Calculated properties

tetragonal indium sulphide, strontium dopant on an indium site (Sr_In) / r2SCAN, against HSE06's band edges / defect's donor level, below the conduction-band bottom 1.21 eV / defect's acceptor level, above the valence-band top 0.67 eV / defect's deepest level, from the nearer band edge 0.67 eV
hexagonal strontium aluminate in P63, No. 173, zinc interstitial (Zn_i) / r2SCAN, against HSE06's band edges / defect's donor level, below the conduction-band bottom 1.59 eV / defect's deepest level, from the nearer band edge 1.59 eV
MgZn2S3 in Cmc21, No. 36, potassium interstitial (K_i) / r2SCAN, against HSE06's band edges / defect's donor level, below the conduction-band bottom 0.19 eV / defect's deepest level, from the nearer band edge 0.19 eV
Li2TaNbO6 in R3, No. 146, indium dopant on a niobium site (In_Nb) / r2SCAN, against HSE06's band edges / defect's donor level, below the conduction-band bottom 4.00 eV / defect's acceptor level, above the valence-band top 1.10 eV / defect's deepest level, from the nearer band edge 1.41 eV / peak of the defect's emission 2.29 eV / defect's classical barrier to capture 0.94 eV
beta-tin(II) sulfide in Cmcm, No. 63, calcium interstitial (Ca_i) / a hydrogen-like model (on r2SCAN+rVV10's band mass) (remark: a hydrogen-like estimate) / defect's donor level, below the conduction-band bottom 0.00 eV / defect's deepest level, from the nearer band edge 0.00 eV
Sr2Zr7O16 in R-3, interstitial S / r2SCAN, against HSE06's band edges / defect's donor level, below the conduction-band bottom 3.29 eV / defect's acceptor level, above the valence-band top 3.08 eV / defect's deepest level, from the nearer band edge 2.59 eV
BeZnPo2 in I-42d, No. 122, hydrogen interstitial (H_i) / r2SCAN, against HSE06's band edges / defect's donor level, below the conduction-band bottom 0.83 eV / defect's acceptor level, above the valence-band top 0.56 eV / defect's deepest level, from the nearer band edge 0.56 eV / formation energy of interstitial H⁺ at the valence-band top 1.44 eV
orthorhombic perovskite lanthanum gallate, carbon interstitial (C_i) / r2SCAN, against HSE06's band edges / defect's donor level, below the conduction-band bottom 2.15 eV / defect's acceptor level, above the valence-band top 3.26 eV / defect's deepest level, from the nearer band edge 2.65 eV
CdBe2Se3 in Fdd2, No. 43, sodium interstitial (Na_i) / r2SCAN, against HSE06's band edges / defect's donor level, below the conduction-band bottom 0.54 eV / defect's acceptor level, above the valence-band top 3.00 eV / defect's deepest level, from the nearer band edge 0.54 eV
anhydrous carnotite (KUVO6), nitrogen dopant on an oxygen site (N_O) / r2SCAN, against HSE06's band edges / defect's donor level, below the conduction-band bottom 2.34 eV / defect's deepest level, from the nearer band edge 1.75 eV / dopant acceptor level above the valence-band top 1.75 eV
dolomite-type SrSn(BO3)2 in R-3, No. 148, selenium interstitial (Se_i) / r2SCAN, against HSE06's band edges / defect's donor level, below the conduction-band bottom 3.77 eV / defect's acceptor level, above the valence-band top 3.71 eV / defect's deepest level, from the nearer band edge 2.06 eV
gallium tantalate in Pnc2, No. 30, palladium dopant on a gallium site (Pd_Ga) / r2SCAN, against HSE06's band edges / defect's donor level, below the conduction-band bottom 2.65 eV / defect's acceptor level, above the valence-band top 2.75 eV / defect's deepest level, from the nearer band edge 2.44 eV
y-YDS, sulfur interstitial (S_i) / r2SCAN, against HSE06's band edges / defect's donor level, below the conduction-band bottom 4.71 eV / defect's acceptor level, above the valence-band top 3.66 eV / defect's deepest level, from the nearer band edge 3.41 eV
Ba2Ta2O7 in Cmcm, No. 63, tin dopant on a tantalum site (Sn_Ta) / r2SCAN, against HSE06's band edges / defect's donor level, below the conduction-band bottom 2.82 eV
Zn2BeSe3 in Cc, No. 9, hydrogen interstitial (H_i) / r2SCAN, against HSE06's band edges / defect's donor level, below the conduction-band bottom 1.61 eV / defect's acceptor level, above the valence-band top 1.57 eV / defect's deepest level, from the nearer band edge 1.57 eV / formation energy of interstitial H⁺ at the valence-band top 0.87 eV
Bi24V2O41 in P222, No. 16, manganese dopant on a vanadium site (Mn_V) / r2SCAN, against HSE06's band edges / defect's donor level, below the conduction-band bottom 2.14 eV / defect's acceptor level, above the valence-band top 1.71 eV / defect's deepest level, from the nearer band edge 1.09 eV
TiV2O7 in Pa-3, No. 205, manganese dopant on a vanadium site (Mn_V) / r2SCAN, against HSE06's band edges / defect's donor level, below the conduction-band bottom 1.70 eV / defect's acceptor level, above the valence-band top 2.54 eV / defect's deepest level, from the nearer band edge 1.70 eV / peak of the defect's emission 0.98 eV / defect's classical barrier to capture 0.32 eV
germanium diselenide in Fdd2, No. 43, sodium interstitial (Na_i) / r2SCAN, against HSE06's band edges (remark: relaxed again to a volume 10% larger than its try's) / defect's donor level, below the conduction-band bottom 0.51 eV / defect's deepest level, from the nearer band edge 0.51 eV
Be3Al2N4 in P63/mmc, No. 194, fluorine dopant on a nitrogen site (F_N) / r2SCAN, against HSE06's band edges / defect's donor level, below the conduction-band bottom 1.73 eV / depth of F's deepest level 1.73 eV
LaYMgTeSe3 in Pnma, Li on Mg's site / r2SCAN, against HSE06's band edges / defect's donor level, below the conduction-band bottom 2.33 eV / defect's acceptor level, above the valence-band top 0.20 eV / defect's deepest level, from the nearer band edge 0.20 eV / peak of the defect's emission 1.70 eV / defect's classical barrier to capture 1.38 eV
GaB4As5 in I-4, No. 82, hydrogen interstitial (H_i) / r2SCAN+rVV10, against HSE06's band edges / defect's donor level, below the conduction-band bottom 1.17 eV / defect's acceptor level, above the valence-band top 0.86 eV / defect's deepest level, from the nearer band edge 0.86 eV / formation energy of interstitial H⁺ at the valence-band top 1.84 eV
Hf7SiO16 in P1, interstitial Ru / r2SCAN, against HSE06's band edges / defect's donor level, below the conduction-band bottom 2.37 eV / defect's deepest level, from the nearer band edge 2.37 eV / defect's acceptor level, above the valence-band top 3.89 eV
Zr2ON2 in C2/m, No. 12, palladium interstitial (Pd_i) / r2SCAN, against HSE06's band edges / defect's donor level, below the conduction-band bottom 0.89 eV / defect's deepest level, from the nearer band edge 0.89 eV
polar orthorhombic zirconium oxide, titanium dopant on a zirconium site (Ti_Zr) / r2SCAN, against HSE06's band edges / defect's donor level, below the conduction-band bottom 4.61 eV / defect's acceptor level, above the valence-band top 4.01 eV / defect's deepest level, from the nearer band edge 1.48 eV / peak of the defect's emission 3.12 eV / defect's classical barrier to capture 2.71 eV
SnGe3O8 in Immm, Bi on Sn's site / r2SCAN, against HSE06's band edges / defect's donor level, below the conduction-band bottom 1.00 eV / defect's deepest level, from the nearer band edge 1.00 eV
Tl2MgSiO4 in Pc, No. 7, nitrogen dopant on an oxygen site (N_O) / r2SCAN, against HSE06's band edges / defect's donor level, below the conduction-band bottom 2.80 eV / dopant acceptor level above the valence-band top 1.48 eV / defect's deepest level, from the nearer band edge 1.48 eV
GaAl(BO3)2 in R-3, No. 148, gold interstitial (Au_i) / r2SCAN, against HSE06's band edges / defect's donor level, below the conduction-band bottom 2.24 eV / defect's acceptor level, above the valence-band top 5.17 eV / defect's deepest level, from the nearer band edge 2.24 eV